Calculations on orthorhombic Mn2Sn2O5 (space group No. 63) with r2SCAN+U+rVV10 yield a formation enthalpy of -1.82 eV atom⁻¹.
With r2SCAN, we obtain for tetragonal ScPd3Al2 (space group No. 123) a worst-axis ρ_0λ of 21.1 ×10⁻¹⁶ Ω m².
Calculations on rhombohedral AgSc(SeO4)2 (space group No. 148) with r2SCAN yield an O 2p PDOS per atom integrated over occupied states of 4.9 and a DOS-weighted average of E − E_VBM over occupied O 2p states of -2.62 eV.
Calculations on MnNi2 (space group Cmcm) with r2SCAN+SOC yield a magnetization due to electron spin of 1.67 T.
Calculations on monoclinic FrHg3Cl7 (space group No. 12) with r2SCAN+rVV10 yield a m_e* at 13° from [10−1] of 0.32 m_0, an effective electron mass in the b direction of 0.61 m_0 and a m_e* at 2° from [101] of 0.84 m_0.
Calculations on tetragonal TaNb5Mo4 (space group No. 123) with r2SCAN yield a reflectance at a wavelength of 450 nm of 57 %, a reflectance at a wavelength of 550 nm of 56 %, a reflectance at a wavelength of 633 nm of 59 % and a reflectance at a wavelength of 650 nm of 60 %.
With r2SCAN+SOC, we obtain for triclinic C15H11NO4S (space group No. 2) a SOC-corrected r2SCAN band gap of 2.90 eV.
With r2SCAN, we obtain for cubic Sr6PuO8 (space group No. 225) a DOS effective mass m_d* of the conduction band of 8.4 m_0, a N_c at room temperature of 6.1e+20 cm⁻³, an energy distance to the next-lowest conduction band with the same spin orientation of 0.00 eV, a valence-band density-of-states effective mass of 18 m_0, an effective DOS N_v (T = 300 K) of 1.9e+21 cm⁻³ and a splitting between the top valence band and the next same-spin band of 0.33 eV.
With r2SCAN, we obtain for rhombohedral SrCa2MgAg4 (space group No. 166) a dip position in the reflection spectrum of 610 nm and a R_min at the reflectivity dip of 71 %.
With r2SCAN, we obtain for double perovskite Ba2InSbO6 a ⟨ħω_LO⟩ of 56 meV.
With r2SCAN+rVV10, we obtain for tetragonal K2CdGeSe4 (space group No. 121) a formation enthalpy of -0.96 eV atom⁻¹.
Calculations on orthorhombic TaNbAsP (space group No. 25) (-3% (001) biaxial strain) with LDA yield an average DOS within approximately ±0.2 eV of the Fermi level of 0.154 states/eV per atom.